First-principles data

zinc blende manganese mononitride was studied in DFT (r2SCAN), where its cell volume V (Z = 4) equals 75.75 Å³ and its volume per atom equals 9.469 Å³.
Within r2SCAN+rVV10, rhombohedral RbInO₂ in R3̄m, No. 166 is found to have a cell volume V (hexagonal axes) of 184.9 Å³ and a number of atoms in the cell of 12.
Within DFT (PBEsol), orthorhombic Ti₄MgCd in Cmmm, No. 65 is found to have a cell volume V of 213.6 Å³ and a number of formula units Z of 2.
Within DFT (r2SCAN), TmSc3O6 in I212121 is found to have a cell volume V (Z = 8) of 993.6 Å³.
Within rVV10, monoclinic iodine monobromide in P2₁/c, No. 14 is found to have a cell volume V (16 atoms) of 584.5 Å³.
Within DFT (r2SCAN), tetragonal HgZn₂BeTe₄ in I4̄2m, No. 121 is found to have a cell volume V of 453.8 Å³, a number of formula units Z of 2 and a volume per atom of 28.36 Å³.
ZrNb3C4 in I4/mmm was studied in AM05, where its cell volume V equals 181.2 Å³ and its number of formula units Z equals 2.
Within DFT (PBEsol), vacancy-ordered double perovskite rubidium hexaiodoplatinate is found to have a cell volume V of 1387 Å³ and a number of formula units Z of 4.
tetragonal CuCo₄Ni₃ in P4̄m2, No. 115 was studied in PET-OMat-S (machine-learned potential), where its cell volume V (Z = 1) equals 87.38 Å³ and its volume per atom equals 10.92 Å³.
tetragonal Au₅InSb in P4/mmm, No. 123 was studied in hybrid DFT (HSE06), where its cell volume V equals 142.1 Å³ and its number of atoms in the cell equals 7.
Within DFT (r2SCAN), cubic Zr₃Sb in Pm3̄n, No. 223 is found to have a cell volume V (Z = 2) of 176.9 Å³.
tetragonal Al₂Ir in P4/mmm, No. 123 was studied in DFT (PBEsol), where its cell volume V equals 51.11 Å³, its number of atoms in the cell equals 3 and its volume per atom equals 17.04 Å³.
Within MACE-MPA-0 (machine-learned potential), D019 MoIr₃ is found to have a cell volume V of 116.0 Å³, a number of atoms in the cell of 8 and a volume per atom of 14.50 Å³.
Within r2SCAN+D3(BJ)-ATM, orthorhombic Ta₄W₄CuRu in Cmmm, No. 65 is found to have a cell volume V of 321.3 Å³ and a number of formula units Z of 2.
rhombohedral NaScSe₂ in R3m, No. 160 was studied in DFT (r2SCAN), where its cell volume V (hexagonal axes, 12 atoms) equals 280.4 Å³ and its volume per atom equals 23.37 Å³.
Within DFT (r2SCAN), L10 AgAu in P4/mmm, No. 123 is found to have a cell volume V (Z = 1) of 34.72 Å³ and a volume per atom of 17.36 Å³.